At the HSE06 level, AlRh2Mn2Ti2Ge in P-4m2, No. 115 shows a formation energy of -0.44 eV per atom.

According to r²SCAN, CrAlB4 in Immm has a plasma frequency of 2.54 eV, a rms Fermi velocity of 3.76 ×10⁵ m/s, a resistivity times mean free path of 31.8 ×10⁻¹⁶ Ω m², a lowest plasma frequency of 1.80 eV, a highest plasma frequency of 3.12 eV and a resistivity times mean free path along best axis of 23.6 ×10⁻¹⁶ Ω m².

According to r2SCAN+rVV10, C10H9Br4N3Pt in P21/m has a distance to the next valence band of 0.18 eV.

At the r2SCAN+rVV10 level, amorphous Sb–Te–Se (39 at.% Sb, 21 at.% Te and 40 at.% Se) (remark: a learned potential made the glass) shows a static dielectric constant of 42.1.

At the HSE06 level, NiMnTaTi in F-43m, No. 216 (-0.5% isotropic strain within the (001) plane) shows a lowest optical phonon at the zone centre (negative if imaginary) of 161.2 cm⁻¹.

According to PBEsol, the (112) face of TiZrSi in I4/mmm, No. 139 has a surface energy of 2.08 J/m².

According to r2SCAN+rVV10, CuLi3I4 in I-42m, No. 121 has a hole mass (in the ab plane) of 3.5 m_e and a hole mass (along c) of 4.0 m_e.

At the r²SCAN level, GaNi2La4Ge4 in C2/m, No. 12 shows a mean interband ε2 from 800 to 2500 nm of 35.

At the r²SCAN level, NbS (niobium monosulfide) in P-6m2, No. 187 (T = 300 K) (remark: metallic, and in good metals electrons carry most of the heat; the lattice part leaves out scattering by electrons, so may be too high) shows an electronic thermal conductivity by Wiedemann Franz at 300 K of 40 W/(m K), a lattice thermal conductivity of 28 W/(m K), an isotopically pure lattice thermal conductivity of 28 W/(m K), a lattice thermal conductivity in 100 nm grains of 15 W/(m K), a lattice thermal diffusivity of 12 mm²/s, an isochoric heat capacity of 2.33 MJ/(m³ K) and a heat capacity weighted anharmonic linewidth percent of frequency of 0.65.

According to r2SCAN+U, Mn3NiMg4O8 in R-3m, No. 166 has a shear modulus of 100 GPa and a Young's modulus of 250 GPa.

At the r2SCAN + SOC level, V4Ru5In in P4/mmm shows a magnetic anisotropy constant of 0.22 MJ/m³, a magnetic anisotropy energy of 0.049 meV per magnetic atom and a spin magnetisation of 0.17 T.

At the r2SCAN+rVV10 level, PtSeS in P3m1, No. 156 shows a mean Bader basin volume (Pt) of 17.0 Å³, a mean Bader basin volume (Se) of 22.0 Å³ and a mean Bader basin volume (S) of 20.5 Å³.

At the HSE06 level, Sn2Ni3Cu2 in R-3m, No. 166 shows a density of states within about 0.2 eV of the Fermi level of 0.364 states/eV per atom.

According to HSE06, TaUCe2N6 in P21/c, No. 14 has a calculated least direct gap of 0.93 eV.

At the r2SCAN with HSE06 band edges level, a Mn atom occupying a Li lattice site (MnLi) in TbLiSe2 in R-3m, No. 166 (remark: further charges may be stable) shows a unpaired electrons (charge +1) of 5.

According to HSE06 + SOC, p-type carriers in Ba5Se4S in Immm, No. 71 has a Seebeck coefficient at 600 K (doping 1e+18 per cm³) of 651 μV/K, a Seebeck coefficient at 600 K (doping 1e+19 per cm³) of 453 μV/K, a Seebeck coefficient at 600 K (doping 1e+20 per cm³) of 263 μV/K and a Seebeck coefficient at 600 K (doping 1e+21 per cm³) of 115 μV/K.

At the r²SCAN level, Al2Ba2O5 in C2/m, No. 12 shows a lowest optical phonon at the zone centre (negative if imaginary) of 71.08 cm⁻¹, a mean electronic relative permittivity of 3.551 and a long-wavelength refractive index (mean over directions) of 1.884.

According to r2SCAN+rVV10, hexagonal AuSn(10-10) on a cubic tantalum(110) substrate, coincidence cell 2 has a work of separation of 3.08 J/m², a shortest distance across of 2.71 Å and a contact potential of -0.619 eV.

According to r²SCAN, Sn3ZnBa2 in Pmm2, No. 25 has a resistivity times mean free path along worst axis of 56.8 ×10⁻¹⁶ Ω m².

At the r2SCAN+U level, MnCO3 in P2/c shows an electrons per atom (filled shells, Mn 3d) of 5.2, a band centre from the valence band top (filled shells, Mn 3d) of -2.24 eV, an electrons per atom (filled shells, C 2p) of 1.4, a band centre from the valence band top (filled shells, C 2p) of -7.12 eV, an electrons per atom (filled shells, O 2p) of 4.9 and a band centre from the valence band top (filled shells, O 2p) of -4.32 eV.

At the r²SCAN level, SnInMg2La in Cmcm, No. 63 shows a states at the Fermi level of 0.34 per eV per atom.

At the r2SCAN+rVV10 level, CdTl2GeTe4 in I-42m, No. 121 shows a vibrational free energy (50 K) of 13 meV/atom, a vibrational free energy (200 K) of -35 meV/atom, a vibrational free energy (298 K) of -83 meV/atom, a vibrational free energy (600 K) of -277 meV/atom and a vibrational free energy (1000 K) of -595 meV/atom.

According to HSE06, Li3CeSc2Se6 in C2/m has a calculated band gap of 2.25 eV.

According to PBEsol, LiScAuGa in F-43m has a static dielectric constant of 24.3.

At the r²SCAN level, Sn13C in I-4m2, No. 119 shows a density of states within about 0.4 eV of the Fermi level of 0.181 states/eV per atom.

According to r2SCAN+U, spherocobaltite (cobalt carbonate) (T = 300 K) has a lattice thermal conductivity within one 100 nm grain (a) of 7.8 W/(m K), a lattice thermal conductivity within one 100 nm grain (b) of 7.8 W/(m K) and a lattice thermal conductivity within one 100 nm grain (c) of 7.6 W/(m K).

At the MACE-MPA-0 (machine-learned potential) level, Ir5Al4Ge in P4/mmm shows a lowest optical phonon at the zone centre (negative if imaginary) of 20.42 cm⁻¹.

At the LDA level, SnAgGe2Te4 in P2/m, No. 10 (remark: doubtful: it includes the strain energy of another functional's geometry) shows a formation energy of -0.08 eV per atom.

At the SevenNet-0 (machine-learned potential) level, MgSiAsP in P1, No. 1 (P1 site ordering, fraction of unlike pairs = 58%) shows a bulk modulus of 65 GPa.

At the rVV10 level, a sheet of TaSn2S4Se2 in C2/m (1 layer) shows a cleavage energy of 0.37 J/m².

At the r²SCAN level, Fe2Cr in P-3m1, No. 164 shows an electrons per atom (filled shells, Cr 3d) of 5.2, a band centre from the Fermi level (filled shells, Cr 3d) of -2.37 eV, an electrons per atom (filled shells, Fe 3d) of 6.7 and a band centre from the Fermi level (filled shells, Fe 3d) of -2.82 eV.

At the LDA level, Nb2Co4Pt3 in P-3m1 (remark: doubtful: the cell is unstable against strain in DFT) shows an elastic constant C11 of 356.3 GPa, an elastic constant C12 of 268.7 GPa, an elastic constant C13 of 150.7 GPa, an elastic constant C33 of 451.9 GPa and an elastic constant C44 of 20.41 GPa.